Calculated properties

MACE-MPA-0 (machine-learned potential) gives tetragonal scandium orthoniobate [P-4m2, #115] a cell volume V of 65.28 Å³ and a number of atoms in the cell of 6.
PW91 gives ZrTaC2 [Imma] a cell volume V (32 atoms) of 386.8 Å³.
SCAN predicts that monoclinic SrY2Te4 [P2/m, #10] has a cell volume V (7 atoms) of 259.0 Å³ and a volume per atom of 36.99 Å³.
SevenNet-0 (machine-learned potential) predicts that tetragonal CaCoNiSi2 [I-4, #82] has a cell volume V of 606.8 Å³ and a number of formula units Z of 8.
DFT (PBEsol) gives monoclinic In3ScN4 [Pm, #6] a cell volume V of 121.3 Å³ and a number of formula units Z of 1.
r²SCAN+rVV10 gives triclinic Cu2InAlSe2S2 [P1, #1] a cell volume V of 168.4 Å³, a number of formula units Z of 1 and a volume per atom of 21.05 Å³.
rev-vdW-DF2 gives orthorhombic ordered SnS0.5Se0.5 [Pmn21, #31] a cell volume V of 207.9 Å³ and a number of atoms in the cell of 8.
r²SCAN+D3(BJ)-ATM gives C54 titanium digermanide a cell volume V of 375.0 Å³, a number of atoms in the cell of 24 and a volume per atom of 15.62 Å³.
DFT (PBEsol) gives tetragonal BaSnTi2O6 [P4/mmm, #123] a cell volume V (Z = 1) of 122.1 Å³.
DFT (r2SCAN) predicts that In2Ga2AlP5 [I-4m2] has a cell volume V of 447.7 Å³ and a number of formula units Z of 2.
r²SCAN+rVV10 predicts that hexagonal CsNbI3 [P63/mmc, #194] has a cell volume V (Z = 4) of 764.0 Å³ and a volume per atom of 38.20 Å³.
DFT (PBEsol) predicts that CoCu3 [C2/m] has a cell volume V (Z = 2) of 88.58 Å³ and a volume per atom of 11.07 Å³.
MACE-MPA-0 (machine-learned potential) predicts that tetragonal Sr2TiHfO6 [P4/mmm, #123] has a cell volume V of 132.8 Å³, a number of atoms in the cell of 10 and a volume per atom of 13.28 Å³.
r²SCAN+rVV10 predicts that monoclinic K2HgZn2Se4 [C2/m, #12] has a cell volume V of 464.9 Å³, a number of formula units Z of 2 and a volume per atom of 25.83 Å³.
DFT (PBEsol) predicts that triclinic W2VMoSi8 [P-1, #2] has a cell volume V of 157.8 Å³, a number of atoms in the cell of 12 and a volume per atom of 13.15 Å³.
DFT (r2SCAN) gives monoclinic ScZr5C6 [C2/m, #12] a cell volume V of 312.2 Å³, a number of atoms in the cell of 24 and a volume per atom of 13.01 Å³.
DFT (r2SCAN) gives tetragonal Cs2AgF6 [I4/mmm, #139] a cell volume V (Z = 2) of 370.8 Å³ and a volume per atom of 20.60 Å³.
DFT (r2SCAN) gives orthorhombic Pd2Ni4AgAuSn4 [Immm, #71] a cell volume V of 427.0 Å³ and a number of atoms in the cell of 24.
DFT (r2SCAN) predicts that orthorhombic CaPt2In5 [Immm, #71] has a cell volume V of 366.4 Å³ and a number of atoms in the cell of 16.
DFT (PBEsol) predicts that Co3Ga2Al2 [R-3m] has a cell volume V (hexagonal axes) of 265.2 Å³ and a number of atoms in the cell of 21.
hybrid DFT (HSE06) predicts that tetragonal ZrPd [P4/nmm, #129] has a cell volume V of 74.68 Å³ and a number of atoms in the cell of 4.
DFT (PBE) predicts that La5Sn4 [P63/mcm] has a cell volume V (Z = 2) of 585.2 Å³ and a volume per atom of 32.51 Å³.
DFT (r2SCAN) gives triclinic Rb3BaYZrSb4 [P1, #1] a cell volume V of 438.5 Å³ and a number of atoms in the cell of 10.
DFT (r2SCAN) predicts that tetragonal Ba2ZnCd [P4/mmm, #123] has a cell volume V of 144.6 Å³ and a number of formula units Z of 1.
DFT (r2SCAN) predicts that SrAg2 [Imma] has a cell volume V of 306.2 Å³ and a number of formula units Z of 4.
DFT (PBE) gives NaBiZrTiO6 [Cm] a cell volume V (20 atoms) of 331.8 Å³.
PET-MAD-S 1.6+D3(BJ) (machine-learned potential) gives monoclinic ordered Sc0.8Al0.2N [C2/m, #12] a cell volume V (20 atoms) of 211.3 Å³.
HSEsol predicts that Li2AgAs [P63/mmc] has a cell volume V of 132.8 Å³ and a number of atoms in the cell of 8.
DFT (PBEsol) predicts that MgZn4Se5 [R3m] has a cell volume V (hexagonal axes) of 692.0 Å³ and a number of formula units Z of 3.
PBEsol+D3(BJ) gives tetragonal Sr4CdO5 [I4/mmm, #139] a cell volume V of 312.1 Å³, a number of atoms in the cell of 20 and a volume per atom of 15.60 Å³.
PBE+D3(BJ) predicts that monoclinic HfZrTa2Te8 [P2/m, #10] has a cell volume V of 320.6 Å³ and a number of atoms in the cell of 12.
PET-MAD-S 1.6 (machine-learned potential) predicts that magnesium aluminium oxide spinel has a cell volume V (Z = 8) of 526.9 Å³.